Calculated properties

We ran PET-OMAD-S (machine-learned potential) on TaWSi2C4 in P3m1 and found that its unit cell volume is 94.53 Å³ and its number of formula units Z is 1.
When NaCl-type tin(II) sulfide is calculated with PBE, the unit cell volume (8 atoms) is 203.5 Å³.
We ran PBEsol on MgHgTe10 in C2/m and found that its unit cell volume is 760.2 Å³ and its number of formula units Z is 2.
When BiSbTe3 in #160 is calculated with MACE-MPA-0+D3(BJ) (machine-learned potential), the unit cell volume (hexagonal axes, 15 atoms) is 490.9 Å³.
When In3Sc2LaN6 in #156 is calculated with PET-OMat-S (machine-learned potential), the unit cell volume is 160.0 Å³ and the number of formula units Z is 1.
When K2UBr6 in P-31m is calculated with r²SCAN+rVV10, the unit cell volume (Z = 1) is 347.5 Å³.
We ran r²SCAN+rVV10 on C2H6Cd in #14 and found that its unit cell volume (Z = 4) is 357.5 Å³.
We ran r2SCAN on IrMg3O6 in #146 and found that its unit cell volume (hexagonal axes) is 313.2 Å³, its number of atoms in the cell is 30 and its volume per atom is 10.44 Å³.
We ran PBEsol on Sn2Ni3CoSc2 in #224 and found that its unit cell volume (16 atoms) is 233.4 Å³.
When CoKBr2F in #11 is calculated with r²SCAN+U+rVV10, the unit cell volume is 232.5 Å³ and the number of atoms in the cell is 10.
We ran HISS+SOC on LiAuPd6 in #123 and found that its unit cell volume is 119.4 Å³, its number of atoms in the cell is 8 and its volume per atom is 14.92 Å³.
When Hg6Ge2O7 in #12 is calculated with r2SCAN, the unit cell volume (30 atoms) is 543.9 Å³.
We ran PET-MAD-S 1.6 (machine-learned potential) on FeRuTi2O6 in #146 and found that its unit cell volume (hexagonal axes, 30 atoms) is 294.4 Å³.
We ran PBEsol on Al4As3P in #215 and found that its unit cell volume is 178.6 Å³, its number of formula units Z is 1 and its volume per atom is 22.33 Å³.
We ran SevenNet-l3i5 (machine-learned potential) on Co6RuFeSi8 in #146 and found that its unit cell volume (hexagonal axes) is 539.0 Å³, its number of atoms in the cell is 48 and its volume per atom is 11.23 Å³.
When Ba2AsTaO6 in #225 is calculated with MACE-MPA-0 (machine-learned potential), the unit cell volume is 588.2 Å³, the number of atoms in the cell is 40 and the volume per atom is 14.70 Å³.